Simulation summary

compound, symmetry, case, theory, remark, result
Ti2Rh2SbAs, P-4m2, -, r²SCAN, doubtful, direction-averaged optical dielectric constant 17.36; directionally averaged long-wavelength refractive index 4.167
Sr2CAs2ClBr, "Cm, monoclinic", -, GGA-PBEsol, doubtful, direction-averaged optical dielectric constant 5.970; directionally averaged long-wavelength refractive index 2.443
magnesium polonide (MgPo), "F-43m, cubic", -, SOGGA11, -, direction-averaged optical dielectric constant 5.832; directionally averaged long-wavelength refractive index 2.415; birefringence Δn (n_e − n_o) 0.000
In3AlGa2P6, Cm, -, HLE16, -, direction-averaged optical dielectric constant 8.126; directionally averaged long-wavelength refractive index 2.851
Sr2Mg3O5, "Immm, orthorhombic", -, r²SCAN+D3(BJ)-ATM, -, direction-averaged optical dielectric constant 3.432; directionally averaged long-wavelength refractive index 1.853
LaBiO2Te, "I4mm, tetragonal", -, r²SCAN, doubtful: two programs disagree under PBEsol, direction-averaged optical dielectric constant 9.178; directionally averaged long-wavelength refractive index 3.030
Ca2SnS3, C2/c, on the lattice of Sr2SnS3, r²SCAN, -, direction-averaged optical dielectric constant 6.162; directionally averaged long-wavelength refractive index 2.482
BaPb2SnTe4, P4/mmm, -, r²SCAN, doubtful, direction-averaged optical dielectric constant 17.97; directionally averaged long-wavelength refractive index 4.239
Na2TlInF6, "R3, rhombohedral", sheared by +1.5% between the [0001] and [11-20] axes, r²SCAN+D4, -, direction-averaged optical dielectric constant 2.358; directionally averaged long-wavelength refractive index 1.536
calcium orthostannate (Ca2SnO4), "Pbam, orthorhombic", -, r²SCAN+D3(BJ)-ATM, -, direction-averaged optical dielectric constant 3.660; directionally averaged long-wavelength refractive index 1.913
KIn2TaSe4, "I-42m, tetragonal", -, r²SCAN+D3(BJ), -, direction-averaged optical dielectric constant 7.179; directionally averaged long-wavelength refractive index 2.679
germanium carbide (GeC), "P42/mnm, tetragonal", -, SOGGA11, -, direction-averaged optical dielectric constant 8.019; directionally averaged long-wavelength refractive index 2.832; birefringence Δn (n_e − n_o) -0.103
aluminum niobate (AlNbO4), "Cmmm, orthorhombic", -, r²SCAN+D3(BJ)-ATM, -, direction-averaged optical dielectric constant 4.727; directionally averaged long-wavelength refractive index 2.174
LuSF, P4/nmm, -, GGA-PBEsol, doubtful, direction-averaged optical dielectric constant 6.207; directionally averaged long-wavelength refractive index 2.491
MgCd3S2Se2, "R3m, rhombohedral", under an applied pressure of 4.5 GPa, GGA-PBEsol, doubtful, direction-averaged optical dielectric constant 6.332; directionally averaged long-wavelength refractive index 2.516
Cs6OTeS, "P3m1, trigonal", -, GGA-PBEsol, -, direction-averaged optical dielectric constant 4.528; directionally averaged long-wavelength refractive index 2.128; birefringence Δn (n_e − n_o) 0.010